Task: estimate the anisotropic Eliashberg theory in r2SCAN result for Ba2PdCu (R3m).
Answer: T_c (anisotropic Eliashberg, r2SCAN) 0.0 K

Task: estimate the anisotropic Eliashberg theory in r2SCAN result for BaAl2Ge2 (I4/mmm).
Answer: T_c (anisotropic Eliashberg, r2SCAN) 0.0 K